First-principles data

At the r²SCAN level, monoclinic LaSr2NaSe4 (P2/m) (ε_biax = -0.5% in the (001) plane) shows a computed band gap of 1.88 eV.

At the r²SCAN+rVV10 level, monoclinic Cd3SbI2Cl (Pm) shows a computed band gap of 1.12 eV.